| crystal | symmetry | case | theory | remark | result |
|---|---|---|---|---|---|
| AuCsSe2 | P4/mbm, #127 | - | TASK | - | electron effective mass 0.68 mₑ |
| antiperovskite Mn3HgN | Pm-3m | - | r2SCAN | not the ground state | lowest zone-center optical phonon frequency (negative if imaginary) 130.5 cm⁻¹ |
| LaScO2S | P4mm | electrons | r2SCAN with spin–orbit coupling | - | (S²σ/τ)_max at T = 300 K 11 ×10¹⁰ W/(m K² s); (S²σ/τ)_max at T = 600 K 36 ×10¹⁰ W/(m K² s); (S²σ/τ)_max at T = 900 K 58 ×10¹⁰ W/(m K² s) |
| BCuSSe | Cc, #9 | electrons | r2SCAN with spin–orbit coupling | - | (S²σ/τ)_max at T = 300 K 9.2 ×10¹⁰ W/(m K² s); (S²σ/τ)_max at T = 600 K 28 ×10¹⁰ W/(m K² s); (S²σ/τ)_max at T = 900 K 50 ×10¹⁰ W/(m K² s) |
| MgYScAl | F-43m | - | SevenNet-0 (machine-learned potential) | - | lowest zone-center optical phonon frequency (negative if imaginary) 142.3 cm⁻¹ |
| FeGeV2 | P2_1/m, #11 | - | r2SCAN | - | PDOS(EF) of vanadium 3d orbitals per eV per atom of V 0.54; PDOS(EF) of iron 3d orbitals per eV per atom of Fe 0.70; PDOS(EF) of germanium 4s orbitals per eV per atom of Ge 0.007; PDOS(EF) of germanium 4p orbitals per eV per atom of Ge 0.11 |
| CdNa2Se4Sn | I-4, #82 | - | r2SCAN+rVV10 | - | E_hull 34 meV atom⁻¹; cohesive energy of the solid 3.09 eV/atom; calculated density 4.17 g/cc; E_form (SOC) -0.858 eV/atom |
| F40NbSb7 | P-1, #2 | - | HSE06 | - | computed band gap 6.05 eV |
| Fm-3m KBr(100) on Fm-3m Na2Te(111) | - | - | r2SCAN+rVV10 | - | interfacial work of separation 0.294 J/m2; shortest interatomic distance across the interface 2.89 angstrom; interface dipole barrier -0.173 eV |
| AuGeY2 | P2_1/m, #11 | - | r2SCAN | - | mean Bader atomic volume of yttrium 16.4 Å^3; mean Bader atomic volume of gold 31.9 Å^3; mean Bader atomic volume of germanium 30.3 Å^3 |
| CdO6Ru2 | P-31m, #162 | - | r2SCAN | - | electron effective mass for density of states calculations 2.1 mₑ; effective DOS Nc (T = 300 K) 7.8e+19 cm^-3; energy separation to the next conduction band of the same spin 0.16 eV; hole mass 2.3 mₑ; hole DOS effective mass 6.8 mₑ; effective valence band density of states (300 K) 4.4e+20 cm^-3 |
| La16Ni8O33 | I-4, #82 | - | HSE06 | - | computed band gap 0.00 eV |